| formula | symmetry | case | functional | result |
|---|---|---|---|---|
| tetragonal Mn4YCaGe4 | P4/mmm | - | r2SCAN | largest local moment 3.57 μB; magnetization 0.00 T; magnitude of the spin polarisation of the Fermi-level density of states 0.0 %; ferromagnetic stabilization energy relative to the lowest competing magnetic order -120 meV per magnetic atom |
| gamma-titanium monoaluminide | - | at 5 GPa | EAM (force field) | lowest optical-branch frequency at the BZ center (negative for an imaginary mode) 194.4 cm-1 |
| monoclinic zinc phosphorus triselenide | C2/m | - | HSE06+D3 | formation energy per atom -0.39 eV per atom |
| MoS2 grown at 400 °C (anion share 0.3) with Nb at a doping level of 10^19.78 cm⁻³ | - | - | HSE06 defect energies with mass action | log10 of the free hole concentration p in cm⁻³ 18.72; supersaturation Δμ 0.0799 eV |
| orthorhombic Na3H3O2 | Imm2 | - | PBEsol | V/N 11.1 Å³/atom |
| rhombohedral ZnMgO2 | R-3m | - | r2SCAN | magnetization M 0.00 μB/atom |
| Ba2AgPS | P63/mmc | - | BEEF-vdW | magnetization M 0.00 μB/atom |
| cubic AlMg2La | F-43m | - | r2SCAN | magnetization M 0.00 μB/atom |